DFT results

At the r²SCAN level, Ga₃In₂₈ScO₄₈ in P1̄, No. 2 shows a volume of the unit cell (80 atoms) of 1020 Å³.
According to GGA-PBEsol, PtRhRu₂ in P4mm, No. 99 has a volume of the unit cell (Z = 1) of 55.14 Å³.
At the r²SCAN level, VIr5P in P4/mmm shows a volume of the unit cell (7 atoms) of 98.49 Å³.
At the r²SCAN level, InZn₄Cu₃Pd₂ in R3̄m, No. 166 shows a unit cell volume (hexagonal axes, Z = 3) of 418.2 Å³ and a volume per atom of 13.94 Å³.
At the rVV10 level, Bi₇SbSe₁₂ in Pm, No. 6 shows a unit-cell volume of 589.6 Å³, a number of formula units Z of 1 and a volume per atom of 29.48 Å³.
According to r²SCAN, SnSc₂ in Pnma, No. 62 has a unit-cell volume (Z = 4) of 290.3 Å³.
According to r²SCAN, Mn5Cu in Cmmm (remark: doubtful: the cell isn't fully relaxed) has a cell volume of 161.9 Å³, a number of atoms in the cell of 12 and a volume per atom of 13.50 Å³.
According to r2SCAN+rVV10, Nb₂AgF₁₂ in P1̄, No. 2 has a cell volume V of 209.1 Å³, a number of atoms in the cell of 15 and a volume per atom of 13.94 Å³.
At the GGA-PBEsol level, SrBaCs₂Te₂F₂ in P4mm, No. 99 shows a unit-cell volume of 252.2 Å³, a number of atoms in the cell of 8 and a volume per atom of 31.53 Å³.
At the GGA-PBEsol level, Ga₃PAsN in Imm2, No. 44 shows a cell volume V of 210.6 Å³ and a number of formula units Z of 2.
At the PET-OMAD-S (machine-learned potential) level, SrO₂ in C2/c, No. 15 shows a unit cell volume (Z = 4) of 176.9 Å³.
According to r²SCAN, CsSbF₆ in R3̄m, No. 166 has a cell volume V (hexagonal axes) of 455.0 Å³ and a number of formula units Z of 3.